Calculated properties

Mg3Zr9C2N10 in Cmmm
functional: DFT (r2SCAN)
theoretical density: 6.16 g/cm^3
formation energy with respect to competing phases: 0 meV/atom
cohesive energy per atom: 6.64 eV atom⁻¹
total DOS at the Fermi energy: 0.14 per eV per atom

NpPt2Ge2 in I4/mmm
functional: BEEF-vdW
remark: not the ground state; doubtful: the run may have ended in a false, metastable or unconverged electronic or spin state
E_f: -0.52 eV atom⁻¹

In5BrCl4 in I4/m
functional: r2SCAN+rVV10
E(VB) − E(VB−1): 0.88 eV

CuAgSn in Immm
functional: DFT (r2SCAN)
plasma frequency: 6.95 eV
RMS Fermi velocity: 9.60 ×10⁵ m/s
interconnect figure of merit ρλ: 10.5 ×10⁻¹⁶ Ω m²
smallest principal plasma frequency: 6.67 eV
maximum plasma frequency: 7.46 eV
electrical resistivity times electron mean free path (ρ·λ) for transport along the best axis: 8.98 ×10⁻¹⁶ Ω m²

MnP-type NiSi in Pnma, dilute Cu solute
functional: DFT (r2SCAN)
remark: it replaces Ni; with a chemical potential of -0.85 eV for the replaced atom
ΔH_sol (elemental solute reference): 0.52 eV

amorphous Sb34Ge32Te34
functional: r2SCAN+rVV10
remark: a learned potential made the glass
density (d): 5.728 g/cm^3
modulus of elasticity in tension: 31.040 GPa
average CN: 3.057
avg. bond length: 2.738 Å
energy of formation: 0.092 eV atom⁻¹

AgCuZnAlSe4 in P3m1
functional: r2SCAN+rVV10
E_f: -0.42 eV atom⁻¹

monoclinic europium orthoniobate
functional: DFT (r2SCAN)
net magnetization: 0.91 T

V5Al2H2 in C2/m
functional: DFT (r2SCAN)
distance between the nearest vanadium and hydrogen atoms: 1.73 Å
closest V–V contact distance: 2.52 Å
distance between the nearest vanadium and aluminum atoms: 2.72 Å

In4AsTe3 in I4/mmm, face: (1 1 2)
functional: r2SCAN+rVV10
mean surface energy of the equilibrium morphology: 0.43 J m⁻²
fraction of the Wulff shape covered by the predominant {hkl} family: 49 %
flatness of the crystal's equilibrium form: 1
elongation of the equilibrium crystal shape: 1.08
sphericity of the Wulff shape: 0.91
formation energy of a 5 nm nanoparticle: -0.230 eV atom⁻¹

ZrMn6GaSn5 in P-6m2
functional: DFT (r2SCAN)
shear modulus μ: 55 GPa
modulus of elasticity in tension: 131 GPa

Ca3Ni8Pt in R-3m
functional: DFT (r2SCAN)
ρλ product along the least favorable axis: 22.1 ×10⁻¹⁶ Ω m²
spin polarization of the current: 17 %

TaNi4Ag in F-43m
functional: DFT (r2SCAN)
volume-normalized absorption cross section of a small nanosphere in water (400–700 nm): 13 μm²/μm³
volume-normalized absorption cross section of a small nanosphere in water (700–1350 nm): 3.5 μm²/μm³

Ru5Ge in P2/m
functional: OFR2
electronic density of states near the Fermi level (within about 0.4 eV): 1.068 states/eV per atom

amorphous Fe68B12Ni12C8
functional: DFT (r2SCAN)
remark: a learned potential made the glass
mass per unit volume: 7.49 g/cm^3

BaNp2N4 in Fd-3m
functional: DFT (r2SCAN)
cohesive energy per atom: 5.63 eV atom⁻¹
SOC-corrected formation energy: -1.399 eV atom⁻¹

Mg3Ga3Al in Imm2, (114) surface
functional: DFT (r2SCAN)
surface energy per unit area: 0.77 J m⁻²

MgPd12In3 in P4/mmm
functional: DFT (r2SCAN)
real part of the dielectric function at 633 nm: -8.0
optical dielectric constant (imaginary part, 633 nm): 26

Tl3CaCd2F9 in P-3m1
functional: DFT (r2SCAN)
n(F 2p) per atom summed over filled states: 5.7
band center ε_2p − E_VBM of occupied F states: -1.71 eV

Ti4AlN3 in P63/mmc
functional: r2SCAN+D3(BJ)
E_f: -1.70 eV atom⁻¹

Na2MnGeO4 in Pc
functional: DFT (r2SCAN)
maximum local moment m_max: 3.97 μB
net magnetization: 0.00 T
FM stabilisation energy against the most favourable competing order: -2 meV per magnetic atom

MgGaSn in I4mm
functional: DFT (r2SCAN)
n(Ga 4s) per atom summed over filled states: 1.5
band center ε_4s − EF of occupied Ga states: -5.45 eV
n(Ga 4p) per atom summed over filled states: 2.2
band center ε_4p − EF of occupied Ga states: -3.53 eV
n(Sn 5s) per atom summed over filled states: 1.6
band center ε_5s − EF of occupied Sn states: -6.75 eV

RuGa6 in Cmcm
functional: DFT (r2SCAN)
real part of the dielectric function at 633 nm: 4.9
optical dielectric constant (imaginary part, 633 nm): 43

rhombohedral BiFeO3 in R3c, -1.5% uniaxial strain along [0001], other dimensions held
functional: hybrid DFT (HSE06)
computed minimum direct band gap: 3.480 eV
max. atomic spin moment ms: 4.063 μB
measured: unstrained BiFeO3 (perovskite, R3c): ordered moment = 3.7 μB (for Fe, neutron diffraction)

CoAuAl2 in P4/mmm
functional: r2SCAN + SOC
Co orbital magnetic moment (spin quantization axis along a): 0.037 μB

Ho2Au2Sn in P42/mnm
functional: DFT (r2SCAN)
plasma frequency: 3.30 eV
RMS Fermi velocity: 5.43 ×10⁵ m/s
interconnect figure of merit ρλ: 27.1 ×10⁻¹⁶ Ω m²
smallest principal plasma frequency: 2.81 eV
maximum plasma frequency: 4.10 eV
electrical resistivity times electron mean free path (ρ·λ) for transport along the best axis: 16.5 ×10⁻¹⁶ Ω m²

PdNi4AlP in P4/mmm
functional: SevenNet-0 (machine-learned potential)
E_f: -0.57 eV atom⁻¹

Mo2Se3S in P3m1
functional: HSE06 + SOC
thermoelectric power of the undoped crystal parallel to the a axis at 600 K: -257 uV/K
thermoelectric power of the undoped crystal parallel to the a axis at 900 K: -116 uV/K

Sr3NiIrO6 in R-3c
functional: r2SCAN+U
mean on-site force constant Φii of Sr: 118 N/m
mean on-site force constant Φii of Ni: 97 N/m
mean on-site force constant Φii of Ir: 656 N/m
mean on-site force constant Φii of O: 159 N/m

Ca3Ir4Al7 in C2/m
functional: DFT (r2SCAN)
reflectivity (450 nm): 55 %
reflectivity (550 nm): 55 %
reflectivity (633 nm): 60 %
reflectivity (650 nm): 61 %

Zr5Al in P4/mmm
functional: DFT (r2SCAN)
real part of the dielectric function at 633 nm: -4.3
optical dielectric constant (imaginary part, 633 nm): 19

Ga4GeSb2Se in I-42m
functional: DFT (r2SCAN)
dE_g/dT due to thermal expansion at 300 K: -0.12 meV/K
zero-point lattice expansion (ZPLE) contribution to the band gap ZPR: -18 meV
thermal expansion (TE) correction to the static-lattice bandgap at 300 K: -42 meV